Simulation summary

## Ca4IrZn (C2/c)
r²SCAN results
mean Bader charge (Ca): 1.17 e
mean Bader charge (Ir): -2.44 e
mean Bader charge (Zn): -2.25 e

## AgPO3 (P21/c), Cl on O's site, site 4e at 0.12 0.49 0.67
r²SCAN with HSE06 band edges results
transition level above valence band (+1/-1): 2.24 eV
transition level below conduction band (+1/-1): 1.58 eV

## MgIn2SnN4 (I-42m)
HSE12s results
mean electron effective mass: 0.14 m_e

## CaMn(CO3)2 (R-3), at 300 K
r²SCAN+U results
frequency below which heat is carried in 100 nm grains (50%): 93 cm-1
frequency below which heat is carried in 100 nm grains (90%): 216 cm-1

## CoPuBr6 (C2/m)
r²SCAN+U+rVV10 results
hole mass (at 8° from c): 1.9 m_e
hole mass (at 8° from the normal to the bc plane): 10 m_e
hole mass (along b): 19 m_e

## Hf3PdC (Cmcm)
r²SCAN results
permittivity at 633 nm (ε1): -2.6
permittivity at 633 nm (ε2): 19

## CrCu4Sn (F-43m)
r²SCAN results
states at Fermi level with spin-orbit coupling: 0.30 per eV per atom

## GeNbF6 (Fm-3m)
GGA-PBEsol results
formation energy: -2.56 eV/atom